Computed values

According to r²SCAN+U+rVV10, KCoO2 in #14 has a max. atomic moment of 2.70 μB, a saturation magnetisation μ_0M_s of 0.00 T and a FM stabilisation energy against the most favourable competing order of -183 meV per magnetic atom.
According to r2SCAN, Mn4AuGaC2 in P-6m2 has a CIE 1976 lightness of 78, an a* value of -1, a yellowness (b*) of 5 and a C* of 5.
At the r2SCAN level, the Nd3Si2S8Br (0 0 1) surface in #15 (Si-terminated, with S beneath, from the bulk band edges) (remark: 4f levels left out) shows a surface ionisation energy of 6.40 eV.
At the HSE06+SOC level, electrons in Ba2LaTaO6 in R-3 shows a S at carrier concentration 1e+18 cm⁻³ and T = 900 K of -766 uV/K, a S at carrier concentration 1e+19 cm⁻³ and T = 900 K of -568 uV/K, a S at carrier concentration 1e+20 cm⁻³ and T = 900 K of -370 uV/K and a S at carrier concentration 1e+21 cm⁻³ and T = 900 K of -177 uV/K.
At the r2SCAN level, Ca2AuZn4Ge3 in #115 shows a shear modulus of 33.1 GPa, a Young's modulus of 86.5 GPa, a Poisson's ratio of 0.30, a ρ of 6.62 g/cc, an incompressibility K of 72.9 GPa and a universal elastic anisotropy index of 0.23.
At the r²SCAN+rVV10 level, FrReBr6 in #15 shows a computed full band gap of the gapped spin channel of 1.62 eV.
At the r²SCAN+rVV10 level, Ta2PdS5 in #63 shows a volume of 20.6 Å3/atom.
At the r2SCAN level, La3Pd2Si3 in #63 shows an interband imaginary permittivity ε″ at 3 eV of 11 and an interband imaginary permittivity ε″ at 5 eV of 8.6.